First-principles data

Within DFT-r2SCAN, Ti4Rh3Pt2 (space group C2/m) is found to have an E above hull of 85 meV/atom, a cohesive energy per atom of 5.99 eV per atom, a density of states at the Fermi level of 0.59 per eV per atom, a band-structure Sommerfeld coefficient γ_band of 12.51 mJ/(mol K²), a ρ_calc of 10.9 g/cm^3 and a ΔEf with SOC of -0.824 eV per atom.

CrPt2Sn4 (space group R-3m) was studied in DFT-r2SCAN, where its E above hull equals 20 meV/atom, its cohesive energy per atom equals 4.34 eV per atom, its density of states at the Fermi level equals 0.34 per eV per atom, its band-structure Sommerfeld coefficient γ_band equals 5.60 mJ/(mol K²), its ρ_calc equals 10.05 g/cm^3 and its ΔEf with SOC equals -0.341 eV per atom.

Within r2SCAN+rVV10, Ba2CuZrSe5 (space group Cmc21) is found to have an E above hull of 54 meV/atom, a cohesive energy per atom of 4.74 eV per atom, a density of states at the Fermi level of 0.42 per eV per atom, a band-structure Sommerfeld coefficient γ_band of 9.00 mJ/(mol K²) and a ρ_calc of 5.62 g/cm^3.

Within DFT-r2SCAN, LaY4In5 (space group P4/mmm) is found to have an E above hull of 17 meV/atom, a cohesive energy per atom of 3.86 eV per atom, a density of states at the Fermi level of 0.48 per eV per atom, a band-structure Sommerfeld coefficient γ_band of 11.3 mJ/(mol K²) and a ρ_calc of 6.49 g/cm^3.

Within DFT-r2SCAN, Zr4MnCu (space group P4/mcc) is found to have an E above hull of 53 meV/atom, a cohesive energy per atom of 5.03 eV per atom, a density of states at the Fermi level of 1.18 per eV per atom, a band-structure Sommerfeld coefficient γ_band of 16.62 mJ/(mol K²) and a ρ_calc of 6.87 g/cm^3.

Within DFT-r2SCAN, AgPdF4 (space group I4/mcm) is found to have an E above hull of 55 meV/atom, a cohesive energy per atom of 3.12 eV per atom, a density of states at the Fermi level of 0.54 per eV per atom, a band-structure Sommerfeld coefficient γ_band of 7.62 mJ/(mol K²) and a ρ_calc of 5.98 g/cm^3.

Ca6Ni2Cu (space group Immm) was studied in DFT-r2SCAN, where its E above hull equals 86 meV/atom, its cohesive energy per atom equals 2.85 eV per atom, its density of states at the Fermi level equals 0.65 per eV per atom, its band-structure Sommerfeld coefficient γ_band equals 13.77 mJ/(mol K²) and its ρ_calc equals 2.81 g/cm^3.

Within DFT-r2SCAN, HfMnIr2 (space group Fm-3m) is found to have an E above hull of 29 meV/atom, a cohesive energy per atom of 6.77 eV per atom, a density of states at the Fermi level of 0.19 per eV per atom, a band-structure Sommerfeld coefficient γ_band of 1.80 mJ/(mol K²), a ρ_calc of 16.17 g/cm^3 and a ΔEf with SOC of -0.801 eV per atom.

VFeRuSi (space group F-43m) was studied in DFT-r2SCAN, where its E above hull equals 38 meV/atom, its cohesive energy per atom equals 5.54 eV per atom, its density of states at the Fermi level equals 0.50 per eV per atom, its band-structure Sommerfeld coefficient γ_band equals 4.72 mJ/(mol K²) and its ρ_calc equals 8.04 g/cm^3.

Within DFT-r2SCAN, Ba4In3 (space group R-3) is found to have an E above hull of 66 meV/atom, a cohesive energy per atom of 2.65 eV per atom, a density of states at the Fermi level of 0.90 per eV per atom, a band-structure Sommerfeld coefficient γ_band of 14.77 mJ/(mol K²) and a ρ_calc of 5.24 g/cm^3.

Within DFT-r2SCAN, La11Rh4In9 (space group Cmmm) is found to have an E above hull of 0.0 meV/atom, a cohesive energy per atom of 4.36 eV per atom, a density of states at the Fermi level of 0.70 per eV per atom, a band-structure Sommerfeld coefficient γ_band of 39.8 mJ/(mol K²) and a ρ_calc of 7.39 g/cm^3.

SrMg3Al2 (space group C2/m) was studied in DFT-r2SCAN, where its E above hull equals 48 meV/atom, its cohesive energy per atom equals 2.46 eV per atom, its density of states at the Fermi level equals 0.38 per eV per atom, its band-structure Sommerfeld coefficient γ_band equals 5.34 mJ/(mol K²) and its ρ_calc equals 2.32 g/cm^3.

Within DFT-r2SCAN, Y2RhCu (space group Amm2) is found to have an E above hull of 15 meV/atom, a cohesive energy per atom of 4.96 eV per atom, a density of states at the Fermi level of 0.71 per eV per atom, a band-structure Sommerfeld coefficient γ_band of 6.72 mJ/(mol K²) and a ρ_calc of 6.70 g/cm^3.

Y10In3Te3 (space group P-62m) was studied in DFT-r2SCAN, where its E above hull equals 14 meV/atom, its cohesive energy per atom equals 4.31 eV per atom, its density of states at the Fermi level equals 0.45 per eV per atom, its band-structure Sommerfeld coefficient γ_band equals 17.1 mJ/(mol K²), its ρ_calc equals 5.94 g/cm^3 and its ΔEf with SOC equals -0.863 eV per atom.

Within DFT-r2SCAN, LaCoBN (space group P4/nmm) is found to have an E above hull of 21 meV/atom, a cohesive energy per atom of 5.88 eV per atom, a density of states at the Fermi level of 0.19 per eV per atom, a band-structure Sommerfeld coefficient γ_band of 1.80 mJ/(mol K²) and a ρ_calc of 7.24 g/cm^3.

La2RuGe3 (space group Fmmm) was studied in DFT-r2SCAN, where its E above hull equals 67 meV/atom, its cohesive energy per atom equals 5.06 eV per atom, its density of states at the Fermi level equals 0.65 per eV per atom, its band-structure Sommerfeld coefficient γ_band equals 9.24 mJ/(mol K²) and its ρ_calc equals 7.17 g/cm^3.

Within r2SCAN+U, Sr2NiAsO6 (space group Fm-3m) is found to have an E above hull of 164 meV/atom, a density of states at the Fermi level of 0.71 per eV per atom, a band-structure Sommerfeld coefficient γ_band of 16.8 mJ/(mol K²) and a ρ_calc of 5.81 g/cm^3.

Within DFT-r2SCAN, ScTi2In4 (space group I4/mmm) is found to have an E above hull of 31 meV/atom, a cohesive energy per atom of 3.60 eV per atom, a density of states at the Fermi level of 0.56 per eV per atom, a band-structure Sommerfeld coefficient γ_band of 9.31 mJ/(mol K²) and a ρ_calc of 6.72 g/cm^3.

CrNi3As4 (space group P2/m) was studied in DFT-r2SCAN, where its E above hull equals 43 meV/atom, its cohesive energy per atom equals 3.90 eV per atom, its density of states at the Fermi level equals 0.44 per eV per atom, its band-structure Sommerfeld coefficient γ_band equals 8.32 mJ/(mol K²) and its ρ_calc equals 7.45 g/cm^3.

Within DFT-r2SCAN, Hf2CP (space group R-3m) is found to have an E above hull of 62 meV/atom, a cohesive energy per atom of 7.13 eV per atom, a density of states at the Fermi level of 0.29 per eV per atom, a band-structure Sommerfeld coefficient γ_band of 2.72 mJ/(mol K²), a ρ_calc of 11 g/cm^3 and a ΔEf with SOC of -1.197 eV per atom.

Ti10Sn6Si (space group P-31m) was studied in DFT-r2SCAN, where its E above hull equals 0.0 meV/atom, its cohesive energy per atom equals 4.66 eV per atom, its density of states at the Fermi level equals 0.67 per eV per atom, its band-structure Sommerfeld coefficient γ_band equals 26.9 mJ/(mol K²), its ρ_calc equals 6.44 g/cm^3 and its ΔEf with SOC equals -0.477 eV per atom.

Within r2SCAN+U+rVV10, Fr3Mn2Cl8 (space group C2/m) is found to have an E above hull of 82 meV/atom, a density of states at the Fermi level of 0.46 per eV per atom, a band-structure Sommerfeld coefficient γ_band of 14.0 mJ/(mol K²), a ρ_calc of 4.07 g/cm^3 and a ΔEf with SOC of -1.794 eV per atom.

AcCd (space group Pm-3m) was studied in DFT-r2SCAN, where its E above hull equals 0.0 meV/atom, its cohesive energy per atom equals 2.64 eV per atom, its density of states at the Fermi level equals 1.06 per eV per atom, its band-structure Sommerfeld coefficient γ_band equals 5.00 mJ/(mol K²), its ρ_calc equals 8.33 g/cm^3 and its ΔEf with SOC equals -0.336 eV per atom.

Within DFT-r2SCAN, EuPu2H8 (space group Immm) is found to have an E above hull of 1 meV/atom, a cohesive energy per atom of 3.10 eV per atom, a density of states at the Fermi level of 0.37 per eV per atom, a band-structure Sommerfeld coefficient γ_band of 9.7 mJ/(mol K²), a ρ_calc of 9.29 g/cm^3 and a ΔEf with SOC of -0.612 eV per atom.

Y6Pd2Si (space group P-62m) was studied in DFT-r2SCAN, where its E above hull equals 98 meV/atom, its cohesive energy per atom equals 4.73 eV per atom, its density of states at the Fermi level equals 0.51 per eV per atom, its band-structure Sommerfeld coefficient γ_band equals 10.89 mJ/(mol K²) and its ρ_calc equals 5.59 g/cm^3.

Within DFT-r2SCAN, MgHf2Cu2 (space group P4/mbm) is found to have an E above hull of 37 meV/atom, a cohesive energy per atom of 4.55 eV per atom, a density of states at the Fermi level of 0.69 per eV per atom, a band-structure Sommerfeld coefficient γ_band of 8.15 mJ/(mol K²), a ρ_calc of 9.63 g/cm^3 and a ΔEf with SOC of -0.111 eV per atom.

Co2Ni6Cu3 (space group R-3m) was studied in DFT-r2SCAN, where its E above hull equals 34 meV/atom, its cohesive energy per atom equals 4.44 eV per atom, its density of states at the Fermi level equals 0.77 per eV per atom, its band-structure Sommerfeld coefficient γ_band equals 20.1 mJ/(mol K²) and its ρ_calc equals 9.27 g/cm^3.

Sr2Pt3ZnSi4 (space group P-4m2) was studied in DFT-r2SCAN, where its E above hull equals 9 meV/atom, its cohesive energy per atom equals 4.92 eV per atom, its density of states at the Fermi level equals 0.36 per eV per atom, its band-structure Sommerfeld coefficient γ_band equals 8.6 mJ/(mol K²), its ρ_calc equals 8.47 g/cm^3 and its ΔEf with SOC equals -0.833 eV per atom.

TiMo8 (space group I4/mmm) was studied in DFT-r2SCAN, where its E above hull equals 0.0 meV/atom, its cohesive energy per atom equals 5.61 eV per atom, its density of states at the Fermi level equals 0.49 per eV per atom, its band-structure Sommerfeld coefficient γ_band equals 10.35 mJ/(mol K²) and its ρ_calc equals 9.62 g/cm^3.

Within DFT-r2SCAN, La2NiIrZn4 (space group Amm2) is found to have an E above hull of 10 meV/atom, a cohesive energy per atom of 3.67 eV per atom, a density of states at the Fermi level of 0.46 per eV per atom, a band-structure Sommerfeld coefficient γ_band of 8.72 mJ/(mol K²), a ρ_calc of 8.56 g/cm^3 and a ΔEf with SOC of -0.475 eV per atom.

Within DFT-r2SCAN, ScMo2Mn9 (space group C2) is found to have an E above hull of 132 meV/atom, a cohesive energy per atom of 3.60 eV per atom, a density of states at the Fermi level of 0.64 per eV per atom, a band-structure Sommerfeld coefficient γ_band of 18.1 mJ/(mol K²) and a ρ_calc of 6.89 g/cm^3.

Within DFT-r2SCAN, Zr4AuZn5 (space group C2/m) is found to have an E above hull of 76 meV/atom, a cohesive energy per atom of 3.69 eV per atom, a density of states at the Fermi level of 0.56 per eV per atom, a band-structure Sommerfeld coefficient γ_band of 13.1 mJ/(mol K²), a ρ_calc of 8.25 g/cm^3 and a ΔEf with SOC of -0.340 eV per atom.